DFT results

optPBE-vdW predicts that RuTaN (P4/nmm) has a unit-cell volume of 73.65 Å³, a number of formula units Z of 2 and a volume per atom of 12.27 Å³.
HSE06+D3 gives CuAu-ordered Ga2SbAs a unit-cell volume of 99.12 Å³, a number of formula units Z of 1 and a volume per atom of 24.78 Å³.
r²SCAN+U predicts that Ti3MgO6 (R-3) has a unit-cell volume (hexagonal axes) of 325.8 Å³, a number of formula units Z of 3 and a volume per atom of 10.86 Å³.
r2SCAN predicts that Al7Mg12Ca2 (P-3) has a unit-cell volume (Z = 1) of 453.8 Å³.
MS0 gives B2 ScRu (Pm-3m) a unit-cell volume of 32.89 Å³, a number of formula units Z of 1 and a volume per atom of 16.45 Å³.
PBEsol predicts that Nb3TaO10 (Pm) has a unit-cell volume of 241.7 Å³ and a number of atoms in the cell of 14.
rev-vdW-DF2 gives HfTeH2 (R-3m) a unit-cell volume (hexagonal axes, 24 atoms) of 356.5 Å³.
mBEEF gives LaYP2 (P4/mmm) a unit-cell volume (4 atoms) of 101.9 Å³.
PBE gives γ-AgI a unit-cell volume of 290.7 Å³ and a number of formula units Z of 4.
MACE-MPA-0 (machine-learned potential) predicts that Zr4ZnPbC2 (P-6m2) has a unit-cell volume of 142.7 Å³ and a number of formula units Z of 1.
PET-OMAD-S (machine-learned potential) predicts that Bi2ScSbS6 (P1) has a unit-cell volume (20 atoms) of 507.4 Å³.
r2SCAN gives AgInS2 (Pna21) a unit-cell volume (16 atoms) of 394.6 Å³ and a volume per atom of 24.66 Å³.
PET-MAD-S 1.6 (machine-learned potential) predicts that Hf3Sc2N4 (P-3m1) has a unit-cell volume (Z = 1) of 114.3 Å³ and a volume per atom of 12.70 Å³.
r²SCAN+rVV10 predicts that PdLa2Te3 (Pnma) has a unit-cell volume of 703.2 Å³ and a number of formula units Z of 4.
r2SCAN predicts that Ni3W (P4/mmm) has a unit-cell volume (4 atoms) of 47.36 Å³ and a volume per atom of 11.84 Å³.
HISS gives TaMoRh8 (Cmmm) a unit-cell volume of 279.6 Å³, a number of atoms in the cell of 20 and a volume per atom of 13.98 Å³.
r²SCAN+rVV10 predicts that Ni4Hf3As4 (Immm) has a unit-cell volume of 324.5 Å³ and a number of formula units Z of 2.
r²SCAN+U gives CuBiF6 (R-3) a unit-cell volume (hexagonal axes) of 341.5 Å³ and a number of formula units Z of 3.
r2SCAN predicts that Be4Cu3Co (Im-3m) has a unit-cell volume of 149.6 Å³ and a number of formula units Z of 2.
r2SCAN gives Ba2BiNbO6 (R-3) a unit-cell volume (hexagonal axes, Z = 3) of 473.4 Å³.
r2SCAN predicts that Pd4Li2NaH (I4mm) has a unit-cell volume of 212.0 Å³ and a number of formula units Z of 2.
LDA gives YZrPt (P4/nmm) a unit-cell volume (Z = 2) of 137.6 Å³ and a volume per atom of 22.94 Å³.
PBEsol gives Pt2Mo3W3 (P-4m2) a unit-cell volume of 121.7 Å³, a number of formula units Z of 1 and a volume per atom of 15.21 Å³.
rev-vdW-DF2 gives AlSBr (P3m1) a unit-cell volume of 74.33 Å³ and a number of atoms in the cell of 3.
r2SCAN gives Cu6TaTi2 (P6/mmm) a unit-cell volume of 118.5 Å³ and a number of formula units Z of 1.
r²SCAN+rVV10 gives YNdSbTe3 (Pm) a unit-cell volume of 351.4 Å³, a number of formula units Z of 2 and a volume per atom of 29.28 Å³.
r2SCAN gives Ga3AsSb2 (Imm2) a unit-cell volume of 320.9 Å³, a number of atoms in the cell of 12 and a volume per atom of 26.75 Å³.
LDA predicts that RbCs3Br4 (Pm-3m) has a unit-cell volume of 333.7 Å³ and a number of atoms in the cell of 8.
HSE06+D3(BJ) predicts that YAuTe2 (R3m) has a unit-cell volume (hexagonal axes) of 380.8 Å³ and a number of formula units Z of 3.
r2SCAN gives In8Se (I4/mmm) a unit-cell volume of 476.8 Å³ and a number of formula units Z of 2.
LDA predicts that NiCu2ScB (P4/mmm) has a unit-cell volume of 59.62 Å³ and a number of atoms in the cell of 5.
r2SCAN predicts that CeCsSiSe4 (P2_12_12_1) has a unit-cell volume (Z = 4) of 901.0 Å³.